Simulation summary

According to MACE-MPA-0+D3(BJ) (machine-learned potential), Al3GaIn2N6 in P31m, no. 157 has a conventional cell volume of 146.6 Å³, a number of atoms in the cell of 12 and a volume per atom of 12.22 Å³.
At the MACE-MPA-0 (machine-learned potential) level, YGdO4 in Cm, no. 8 shows a conventional cell volume of 162.3 Å³, a number of atoms in the cell of 12 and a volume per atom of 13.52 Å³.
According to DFT-r2SCAN, Al2MnZr6 in P-62m, no. 189 has a conventional cell volume (Z = 1) of 186.2 Å³ and a volume per atom of 20.69 Å³.
At the DFT-r2SCAN level, Al2CaO4 in P21, no. 4 shows a conventional cell volume of 357.0 Å³, a number of atoms in the cell of 28 and a volume per atom of 12.75 Å³.